[r2SCAN meta-GGA] Pr₃ReO₈ in P2₁/c: average QTAIM charge of Pr = 2.25 e, average QTAIM charge of Re = 3.11 e, average QTAIM charge of O = -1.23 e